Zr2Ta3Rh (space group P63/mmc); r²SCAN; energy above hull (E_hull) 0.0 meV/atom; cohesive energy of the solid 7.08 eV atom⁻¹; Fermi-level density of states 0.57 per eV per atom; unrenormalised electronic heat capacity coefficient 8.10 mJ/(mol K²); ρ_calc 11.89 g/cm³; formation energy with SOC -0.304 eV atom⁻¹
Cr2GeN (space group Cmcm, orthorhombic); r²SCAN; energy above hull (E_hull) 84 meV/atom; cohesive energy of the solid 4.26 eV atom⁻¹; Fermi-level density of states 0.69 per eV per atom; unrenormalised electronic heat capacity coefficient 6.48 mJ/(mol K²); ρ_calc 6.75 g/cm³
Ba5Au2N2 (space group C2/m); r²SCAN+rVV10; energy above hull (E_hull) 60 meV/atom; cohesive energy of the solid 3.80 eV atom⁻¹; Fermi-level density of states 0.28 per eV per atom; unrenormalised electronic heat capacity coefficient 5.85 mJ/(mol K²); ρ_calc 6.10 g/cm³; formation energy with SOC -0.644 eV atom⁻¹
AgZn2 (space group Cmcm); r²SCAN; energy above hull (E_hull) 9 meV/atom; cohesive energy of the solid 1.98 eV atom⁻¹; Fermi-level density of states 0.23 per eV per atom; unrenormalised electronic heat capacity coefficient 1.62 mJ/(mol K²); ρ_calc 8.77 g/cm³